Calculated properties

| Crystal | Symmetry | Theory | Calculated electronic band gap [eV] |
|---|---|---|---|
| cubic CuMn5Se8 | F-43m | r²SCAN | 0.00 |